Simulation summary

rock-salt TaC [Fm-3m] was studied in r2SCAN, where its net magnetic moment μ equals 0.00 Bohr magnetons per atom.
Within r2SCAN, La4Cu2F [I4/mmm] is found to have a net magnetic moment μ of 0.00 Bohr magnetons per atom.
ordered AlSb0.125As0.875 [F-43m, #216] was studied in r2SCAN, where its net magnetic moment μ equals 0.00 Bohr magnetons per atom.
Zn3Ga3N5 [P2/m, #10] was studied in HSE06, where its net magnetic moment μ equals 0.00 Bohr magnetons per atom.
Within HISS, SrRuTeO6 [P312, #149] (-1.5% equibiaxial strain in (0001)) is found to have a net magnetic moment μ of 0.22 Bohr magnetons per atom.
Within PBEsol+U, anti-ThCr2Si2-type Gd2BiO2 (under uniaxial strain of +1% in the [001] direction) is found to have a net magnetic moment μ of 2.80 Bohr magnetons per atom.
Ta8InC4 [C2/m, #12] was studied in r2SCAN, where its net magnetic moment μ equals 0.00 Bohr magnetons per atom.
Rb4OBr2 [I4/mmm, #139] was studied in r2SCAN+rVV10, where its net magnetic moment μ equals 0.00 Bohr magnetons per atom.
Within MS2, L10 RhMn [P4/mmm] (on the lattice of PtMn) is found to have a net magnetic moment μ of 0.00 Bohr magnetons per atom.
Within r2SCAN, FePdNi2N [P4/mmm, #123] is found to have a net magnetic moment μ of 0.86 Bohr magnetons per atom.
ordered Mg5.75Zn0.25SbAsN2 [Amm2, #38] was studied in r2SCAN, where its net magnetic moment μ equals 0.00 Bohr magnetons per atom.
Within HSE06, aluminium iodate [P6_3, #173] is found to have a net magnetic moment μ of 0.00 Bohr magnetons per atom.